Computed values

## Sc5Te8 in C2/m, No. 12
r²SCAN+rVV10 results
total spin moment: 0.00 μB per formula unit

## BeZn2F6 in P-31m, No. 162
r²SCAN+rVV10 results
M_tot per f.u.: 0.00 μ_B

## Ba12SrAg5 in Immm
r²SCAN results
total spin moment: 1.18 μB/formula unit

## OsB3 in P-6m2, No. 187
r²SCAN results
total magnetic moment: 0.00 μB per formula unit

## ZrCuSiAs-type LaMnAsO in P4/nmm
r²SCAN results
magnetic moment per formula unit: 0.00 μB

## Cd3CoO4 in Pm-3m
PBEsol results
remark: not the ground state
magnetic moment: 3.02 μB per formula unit

## Ca2Ga2O2Se3 in P-3m1
optB86b-vdW results
net magnetic moment: 0.00 μB per formula unit

## Ni2AuCu in I-4m2
r²SCAN results
total spin moment: 1.25 μB per formula unit

## Li2Ca2Ta3O10 in I4/mmm
r²SCAN results
total spin moment: 0.00 μB/formula unit

## SnNi14Mn in P4/mmm, No. 123
r²SCAN results
remark: another spin order may be lower
total magnetic moment per formula unit: 12.11 μB

## ZrMg4N4 in P-1, No. 2
r²SCAN results
magnetic moment: 0.00 μB/formula unit

## VNiLiO4 in C2/c, No. 15
r²SCAN+U results
total spin moment: 0.00 μB per formula unit